Calculations on alpha-strontium monouranate with r2SCAN+rVV10 yield a unit cell volume (hexagonal axes, 18 atoms) of 244.4 Å³.

Calculations on InAl2P3 (#12) with PET-OMAD-S (machine-learned potential) yield a cell volume V of 535.2 Å³ and a number of atoms in the cell of 24.

With DFT-r2SCAN, we obtain for Nb2Co2GeSi (#26) a volume of the conventional unit cell (12 atoms) of 162.6 Å³.

Calculations on Pb2Y7Bi6CdTe24 (#160) with r2SCAN+rVV10 yield a unit cell volume (hexagonal axes) of 4148 Å³, a number of atoms in the cell of 120 and a volume per atom of 34.57 Å³.